## monoclinic HfO₂ (P2₁/c), calcium on the hafnium site neighboring tin on the hafnium site
DFT-HSE06 results
metastable (2-/-) defect level above the top of the valence band: 1.10 eV
metastable (2-/-) defect level below the bottom of the conduction band: 4.58 eV
metastable (3-/2-) defect level above the top of the valence band: 5.21 eV
metastable (3-/2-) defect level below the bottom of the conduction band: 0.48 eV

## K3TlBi2S6 (C2/m)
r2SCAN+rVV10 results
convex hull distance ΔE_hull: 23 meV per atom
cohesive energy: 3.27 eV/atom
mass density: 4.91 g/cm^3
formation energy with SOC: -0.810 eV/atom

## Cu₂SiSe₃ (Cc), phosphorus on the silicon site
DFT-HSE06 results
(0/+) defect level above the top of the valence band: 0.24 eV
donor ionization energy (0/+): 1.15 eV
acceptor ionization energy (-/0): 0.65 eV
(-/0) defect level below the bottom of the conduction band: 0.75 eV

## Y₂N (P6₃mc)
DFT-r2SCAN results
ΔHf: -1.26 eV/atom

## amorphous C39B30H20N11 at 2.471 g/cm³
r2SCAN with HSE06's shift results
remark: a learned potential made the glass; this method failed a lab check: refractive index
optical constant n at 633 nm: 2.736

## TlNdS₂ (R3̄m), conduction electrons
r2SCAN + spin-orbit coupling results
thermoelectric power at 600 K and a carrier density of 1e+18 cm⁻³: -723 μV/K
thermoelectric power at 600 K and a carrier density of 1e+19 cm⁻³: -525 μV/K
thermoelectric power at 600 K and a carrier density of 1e+20 cm⁻³: -328 μV/K
thermoelectric power at 600 K and a carrier density of 1e+21 cm⁻³: -139 μV/K

## IrAlGe (P4mm)
HSE06, intrinsic part, bands filled at 300 K results
HSE06 SHC: 579 ħ/e S/cm
unconventional spin Hall conductivity (HSE06, spin polarisation along the spin flow): 197 ħ/e S/cm

## Mg₂AsN₃ (Cmc2₁)
DFT-r2SCAN results
electron polaron coupling constant α: 0.746
polaronic binding energy of a conduction electron: 67 meV
electron polaron mass: 0.34 m₀
valence-band Fröhlich constant: 1.73
polaronic binding energy of a hole: 159 meV
polaron-renormalised hole mass: 2.3 m₀

## AlN(101̄0)/CuGaO₂(112̄0) heterointerface
r2SCAN+rVV10 with HSE06 band edges results
valence band offset (film relative to the substrate): -0.32 eV
conduction band offset (film relative to the substrate): 2.89 eV

## SrMgCuGe2 (I-4m2)
DFT-r2SCAN results
EFG Vzz (Sr): 2.00 ×10²¹ V/m²
strontium electric field gradient (EFG) asymmetry parameter: 0.00
absolute value of eQV_zz/h at the strontium nucleus: 14.7 MHz
position of the highest-frequency peak in the strontium NQR spectrum: 2.46 MHz
EFG Vzz (Mg): -0.77 ×10²¹ V/m²
magnesium electric field gradient (EFG) asymmetry parameter: 0.00

## LaMgInGe2 (P3m1)
DFT-r2SCAN results
absolute value of eQV_zz/h at the magnesium nucleus: 2.92 MHz
position of the highest-frequency peak in the magnesium NQR spectrum: 0.875 MHz
EFG Vzz (In): -3.16 ×10²¹ V/m²
indium electric field gradient (EFG) asymmetry parameter: 0.00
absolute value of eQV_zz/h at the indium nucleus: 58.9 MHz
position of the highest-frequency peak in the indium NQR spectrum: 9.82 MHz

## CaNi₄Si₂ (P4₂/mnm)
DFT-r2SCAN results
bare intraband plasma frequency ħω_p: 3.64 eV
minimum Drude plasma frequency over polarization directions: 2.61 eV
ħω of the lowest plasmon: 16.77 eV
Q_LSP (−ε′/ε″) at 633 nm: 0.38
solar absorptance αs (opaque): 38 %
luminous transmittance T_lum for a 10 nm thin film: 28 %